Computed values

crystal & space group & case & method & remark & result & measured \\
\hline
Rb3K3OTe2 & Fmm2, no. 42 & - & r2SCAN+D3(BJ)-ATM & - & calculated E_gap 1.9 eV & - \\
Cd2SnSiAs4 & I-42m, no. 121 & at 600 K & r2SCAN+rVV10 & - & force from third-order IFCs as % of that from second-order IFCs at classical thermal displacements 26; percentage contribution of four-phonon processes to the scattering of heat-carrying phonons 27; tunnelling contribution as a percentage of thermal conductivity 5 & - \\
Ba2GaAmSe5 & P-1 & - & r2SCAN+rVV10 & - & calculated band gap including spin-orbit coupling 0.00 eV & - \\
SrMg9Pt2 & I41/amd & - & r2SCAN & - & maximum ρλ over the transport axes 22.2 ×10⁻¹⁶ Ω m² & - \\
Ba2BiTaO6 & C2/m, no. 12 & +2% uniaxial strain along [001] & BEEF-vdW & - & strain energy 3.013 meV atom⁻¹; uniaxial stress (+ tensile, − compressive) 3.105 GPa & - \\
Ba3MnSb2O9 & P-3m1, no. 164 & - & r2SCAN+U & without LO-TO splitting & highest phonon wavenumber at q = 0 (without LO–TO splitting) 687 cm-1 & - \\
HfPd2Au & P4/mmm & - & r2SCAN & - & Fermi-level density of states 0.31 per eV per atom & - \\
ScZrNi2Sn2 & R3m, no. 160 & - & r2SCAN & - & Im ε_inter at ħω = 0.5 eV 30; Im ε_inter at ħω = 0.75 eV 9.7; Im ε_inter at ħω = 1 eV 3.9; Im ε_inter at ħω = 1.25 eV 2.7; Im ε_inter at ħω = 1.5 eV 12; Im ε_inter at ħω = 2 eV 15 & - \\
Sr6AgIn & C2/m, no. 12 & neutral V(Ag) defect, 32-atom cell, from the pure elements & PET-MAD-S 1.6 (machine-learned potential) & - & energy of formation 0.6 eV & - \\
Nb2PdS6 & C2/m, no. 12 & - & HSE06+SOC & - & undoped thermopower at 300 K with ∇T along the direction of best electrical conduction -29 μV/K; undoped thermopower at 600 K with ∇T along the direction of best electrical conduction -10 μV/K; undoped thermopower at 900 K with ∇T along the direction of best electrical conduction -3 μV/K; Seebeck coefficient α without doping (second most conductive axis, T = 300 K) 10 μV/K; Seebeck coefficient α without doping (second most conductive axis, T = 600 K) 41 μV/K; Seebeck coefficient α without doping (second most conductive axis, T = 900 K) 36 μV/K & - \\
Y2WO6 & P212121 & - & r2SCAN & - & enthalpy of formation -3.3 eV per atom & Y2WO6 (P2/c): formation enthalpy = -3.373 eV/atom \\
Nb3GaC & Cmcm, no. 63 & - & r2SCAN & - & bulk modulus B 209 GPa & - \\
Ca2Ni3O8 & C2/m, no. 12 & - & Boltzmann equation in r2SCAN+U & - & wave-like tunneling fraction of the lattice thermal conductivity at 300 K from the Boltzmann transport equation with r2SCAN+U 1.00 %; κ_lat anisotropy ratio (max/min) at 300 K from BTE calculations using r2SCAN with a Hubbard U correction 1.59; minimum over directions of the lattice thermal conductivity κl at 300 K from Boltzmann transport using r2SCAN with a Hubbard U correction 14.81 W/m-K; average frequency-normalised phonon broadening at 300 K from r2SCAN+U Boltzmann transport calculations 0.60 %; average lattice thermal conductivity at 300 K (r2SCAN+U) 19.8 W/m-K & - \\
BaAl2As2 & P21/c & - & HSE06+SOC & - & electrical conductivity per relaxation time σ/τ of the undoped material in its most conductive direction at 900 K 0.0012 ×10¹⁸ per Ω m s; relaxation-time-normalized conductivity at 900 K (undoped, second-highest principal value) 0.00087 ×10¹⁸ per Ω m s; intrinsic conductivity per relaxation time σ/τ at 900 K along the least conductive axis 0.00061 ×10¹⁸ per Ω m s & - \\
Cu3Sn & P63/mmc & at 300 K & r2SCAN & - & upper cut-off frequency enclosing 50% of the integrated spectral thermal conductivity κ(ω) 51 cm-1; upper cut-off frequency enclosing 90% of the integrated spectral thermal conductivity κ(ω) 147 cm-1 & - \\
epsilon-Bi2O3 & Pccn & interstitial H, in the growth that favours it most & r2SCAN with HSE06 band edges & - & defect formation enthalpy with the Fermi energy at midgap 0.22 eV & - \\
LaYSc4 & Cmcm & - & r2SCAN & - & mean Bader effective charge QB of La -0.21 e; mean Bader effective charge QB of Y 0.64 e; mean Bader effective charge QB of Sc -0.11 e & - \\
Ca3Ga2P4 & C2/c, no. 15 & P(i) defect, in the growth that favours it most & r2SCAN with HSE06 band edges & further charges may be stable & defect formation enthalpy with the Fermi energy at midgap 1.37 eV & - \\
GdRh3C & Pm-3m, no. 221 & - & r2SCAN & - & 2p orbital population per C atom (occupied states) 3.1; barycentre of the filled part of the C 2p band referenced to the Fermi energy -5.87 eV & - \\
LaAuSO2 & P21 & -3.6% biaxial strain in the (001) plane & HSE12 & - & minimum optical phonon frequency ω_min at the Γ point (imaginary modes negative) 50.34 cm-1 & - \\
Li2C6H4O8S2·2H2O & P-1 & - & r2SCAN+rVV10 & - & elastic tensor component C45 -8.6 GPa; elastic tensor component C46 -7.3 GPa; elastic tensor component C56 6.6 GPa & - \\
melt-quenched amorphous germanium-tellurium-selenium (23 at.% Ge, 38 at.% Te and 39 at.% Se) & - & - & r2SCAN+rVV10 & a learned potential made the glass & static dielectric constant ε0 14.6 & - \\
Lu3TlC & Pm-3m, no. 221 & - & r2SCAN & - & Fermi-level density of states 0.054 per eV per atom & - \\
NbGeSb & P4/nmm & - & r2SCAN & - & cell volume per atom 19 Å3/atom & - \\
La2Au4Zn3Ga & P-4m2, no. 115 & - & r2SCAN & - & magnitude of the Ga quadrupole coupling constant 8.02 MHz; highest Ga NQR frequency 4.01 MHz & - \\
K5Y2Si4O13F & P2_1/m, no. 11 & S(F) defect, in the growth that favours it most & r2SCAN with HSE06 band edges & - & ΔEf(q = 0) with the Fermi energy at the VBM 2.02 eV; ΔEf(q = -1) with the Fermi energy at the VBM 4.12 eV & - \\
LiPaTiSe4 & Imma, no. 74 & - & r2SCAN+rVV10 & - & magnitude of ms(Pa) with SOC 0.51 μB; magnitude of ms(Ti) with SOC 1.08 μB; spin contribution to the total magnetic moment with SOC 1.93 μB per formula unit & - \\
RbSrNpCl6 & P-31c, no. 163 & - & r2SCAN+rVV10 shifted to the HSE06 gap & - & refractive index for 589 nm light polarised normal to the c axis 1.63; refractive index nc at 589 nm 1.60 & - \\
Au2SbI & P4/mmm, no. 123 & - & r2SCAN+rVV10 & - & enthalpy of formation 0.0 eV per atom & - \\
CoV2Se4 & C2/m, no. 12 & - & r2SCAN & - & bulk modulus B 71 GPa & - \\
Ca4Ag2AuZn & R-3m, no. 166 & - & r2SCAN & - & elastic tensor component C11 63.9 GPa; elastic tensor component C12 33.4 GPa; elastic tensor component C13 32.2 GPa; elastic tensor component C33 66.5 GPa; elastic tensor component C44 14.9 GPa; elastic tensor component C14 -0.9 GPa & - \\
Pd15P2 & R-3, no. 148 & - & r2SCAN & - & EFG Vzz (P) -2.31 ×10²¹ V/m²; η of the EFG at P 0.00 & - \\